Task: estimate the r2SCAN meta-GGA result for Sr2IrPt3Ge4 in P-4m2.
Answer: calculated Eg (with SOC) 0.00 eV

Q: What does r²SCAN+rVV10 give for orthorhombic HfSi2(010) on top of hexagonal AlN(11-20)?
A: The minimum interfacial distance is 2.14 angstrom.

Q: What does r²SCAN+rVV10 with HSE06 band edges give for the 2D heterostructure YOI/MoSTe (remark: this method failed a lab check: barrier for holes)?
A: The valence band offset (MoSTe relative to YOI) is 2.13 eV.

Q: What does r2SCAN meta-GGA give for LiRhP in P4/nmm?
A: The absorption cross section per unit volume of a small sphere in water from 400 to 700 nm is 14 μm²/μm³ and the absorption cross section per unit volume of a small sphere in water from 700 to 1350 nm is 12 μm²/μm³.

Q: What does r²SCAN+rVV10 give for orthorhombic GeAsSe(001) on top of orthorhombic ZrO2(100)?
A: The ideal work of separation (W_sep) is 0.477 J/m², the minimum interfacial distance is 2.95 angstrom and the interface dipole is -0.805 eV.

Task: estimate the r²SCAN+rVV10 result for NaTl3Te2 in C2/m.
Answer: minimum Na–Te interatomic distance 3.04 angstrom and minimum Tl–Te interatomic distance 3.19 angstrom

Task: estimate the r2SCAN meta-GGA result for BaNiIrCu in R3m.
Answer: Ba 5d partial density of states at the Fermi level per eV per Ba atom 0.085, Ni 3d partial density of states at the Fermi level per eV per Ni atom 0.49, Ir 5d partial density of states at the Fermi level per eV per Ir atom 0.68 and Cu 3d partial density of states at the Fermi level per eV per Cu atom 0.20

Q: What does r2SCAN meta-GGA give for B migration by the interstitial mechanism in Si (diamond-cubic, charge +1)?
A: The energy barrier for migration in three dimensions is 0.74 eV.

Q: What does r²SCAN+U give for RaW(PO4)2 in C2/m?
A: The me* is 11.00 m_0.

Q: What does HSE06 hybrid DFT give for S-site N in ordered AgCd0.5Zn1.5GaS4 in P1 (Wyckoff position 1a (0.85, 0.82, 0.74))?
A: The trap level Et − Ev (-1/0) is 0.56 eV and the trap depth Ec − Et (-1/0) is 2.10 eV.

Q: What does r2SCAN meta-GGA give for LaPdAuAl2 in P4/nmm?
A: The 5d-projected electron count per Au site in the occupied bands is 9.5, the normalized first moment of the occupied Au 5d projected density of states about EF is -5.51 eV, the 3p-projected electron count per Al site in the occupied bands is 2.2 and the normalized first moment of the occupied Al 3p projected density of states about EF is -2.83 eV.

Q: What does r²SCAN + SOC give for Cs3NbOS3 in R3m?
A: The valence-band spin splitting is 0.00 meV and the CB spin splitting is 0.00 meV.